First-principles data

According to PBEsol+DMFT, tetragonal CrB (external pressure of 5 GPa) has an electronic specific-heat coefficient γ of 2.892 mJ/(mol K²). According to PBEsol+DMFT, hexagonal DyY3Ni2Ge6 (space group P6/mmm, #191) has an electronic specific-heat coefficient γ of 11.22 mJ/(mol K²). According to PBEsol+DMFT, rhombohedral TiAlO3 (space group R-3, #148) has an electronic specific-heat coefficient γ of 23.205 mJ/(mol K²). At the PBEsol+DMFT level, tetragonal Co5GaAl4 (space group P4/mmm, #123) shows an electronic specific-heat coefficient γ of 10.34 mJ/(mol K²). At the PBEsol+DMFT level, the (100) surface of Ti5In2Bi (space group I4/mmm) (6.3 Å film) shows an electronic specific-heat coefficient γ of 35.888 mJ/(mol K²). According to PBEsol+DMFT, tetragonal RuIr4 (space group I4/m, #87) has an electronic specific-heat coefficient γ of 11.125 mJ/(mol K²). At the PBEsol+DMFT level, tetragonal NbCo4Al3 (space group I4/mmm, #139) (+1% equibiaxial strain in (001)) shows an electronic specific-heat coefficient γ of 37.872 mJ/(mol K²). At the PBEsol+DMFT level, D019 MoCo3 (space group P63/mmc) shows an electronic specific-heat coefficient γ of 17.748 mJ/(mol K²). At the PBEsol+DMFT level, tetragonal BaVNiSb2 (space group I-4m2, #119) shows an electronic specific-heat coefficient γ of 64.05 mJ/(mol K²). At the PBEsol+DMFT level, monoclinic Na2TiNi2S4 (space group C2/m, #12) shows an electronic specific-heat coefficient γ of 19.224 mJ/(mol K²). At the PBEsol+DMFT level, monoclinic Ti3Pt5Ag4 (space group Cm, #8) shows an electronic specific-heat coefficient γ of 21.56 mJ/(mol K²). According to PBEsol+DMFT, tetragonal Zr2MoSb (space group P4/mmm, #123) has an electronic specific-heat coefficient γ of 6.056 mJ/(mol K²). According to PBEsol+DMFT, orthorhombic Ti4PdCu (space group Cmmm, #65) has an electronic specific-heat coefficient γ of 9.246 mJ/(mol K²). At the PBEsol+DMFT level, Z-phase TaCrN (space group P4/nmm, #129) (+1.5% equibiaxial strain in (001)) shows an electronic specific-heat coefficient γ of 2.988 mJ/(mol K²). At the PBEsol+DMFT level, Ti5C2N3 (space group Immm) (+3% biaxial strain in the (001) plane) shows an electronic specific-heat coefficient γ of 10.03 mJ/(mol K²). At the PBEsol+DMFT level, Rh3Zn2 (space group R-3m) shows an electronic specific-heat coefficient γ of 15.540 mJ/(mol K²). At the PBEsol+DMFT level, La2NiZnC (space group P4/mmm) shows an electronic specific-heat coefficient γ of 9.225 mJ/(mol K²). At the PBEsol+DMFT level, orthorhombic TaNbAu4 (space group Cmmm, #65) shows an electronic specific-heat coefficient γ of 5.454 mJ/(mol K²). At the PBEsol+DMFT level, Pd7Cd (space group Fm-3m) shows an electronic specific-heat coefficient γ of 29.104 mJ/(mol K²). According to PBEsol+DMFT, trigonal HfV3Si2C2 (space group P3m1, #156) has an electronic specific-heat coefficient γ of 14.888 mJ/(mol K²). According to PBEsol+DMFT, rhombohedral RuCuAl4 (space group R-3m, #166) has an electronic specific-heat coefficient γ of 5.406 mJ/(mol K²). According to PBEsol+DMFT, tetragonal NbIrGa5 (space group P4/mmm, #123) (external pressure of 15 GPa) has an electronic specific-heat coefficient γ of 8.043 mJ/(mol K²). At the PBEsol+DMFT level, rhombohedral NbTa2C2 (space group R-3m, #166) shows an electronic specific-heat coefficient γ of 3.455 mJ/(mol K²). At the PBEsol+DMFT level, tetragonal YCo2Al2 (space group I4/mmm, #139) shows an electronic specific-heat coefficient γ of 14.505 mJ/(mol K²). According to PBEsol+DMFT, tetragonal ZrTi2AgN (space group P4/mmm, #123) (uniaxial [110] strain of -1%) has an electronic specific-heat coefficient γ of 15.965 mJ/(mol K²). According to PBEsol+DMFT, AlNi3Pt4 (space group I4/mmm) has an electronic specific-heat coefficient γ of 51.608 mJ/(mol K²). According to PBEsol+DMFT, VZn3 (space group Cmcm) has an electronic specific-heat coefficient γ of 19.696 mJ/(mol K²). At the PBEsol+DMFT level, L12 Pd3Au (space group Pm-3m) shows an electronic specific-heat coefficient γ of 16.160 mJ/(mol K²). At the PBEsol+DMFT level, the (100) surface of tetragonal LaRu2Ge2 (space group I4/mmm, #139) (6.4 Å thin film) shows an electronic specific-heat coefficient γ of 9.440 mJ/(mol K²). According to PBEsol+DMFT, rhombohedral Pd5In (space group R32, #155) has an electronic specific-heat coefficient γ of 6.660 mJ/(mol K²). According to PBEsol+DMFT, Ta3Ti3CN2 (space group P3m1) has an electronic specific-heat coefficient γ of 11.142 mJ/(mol K²). According to PBEsol+DMFT, monoclinic Y2VIrRh2 (space group C2/m, #12) has an electronic specific-heat coefficient γ of 10.116 mJ/(mol K²).